rocksalt nickel oxide
functional: spin-polarised G₀W₀@HSE06 (with r2SCAN+U's spin-orbit coupling added)
splitting of the conduction edge between the spins by G0W0 from HSE06 with spin-orbit coupling: 0.00 eV
band gap by G0W0 from HSE06 with spin-orbit coupling: 5.00 eV
margin from the conduction edge up to the lowest empty d level by G0W0 from HSE06 with spin-orbit coupling: 0.54 eV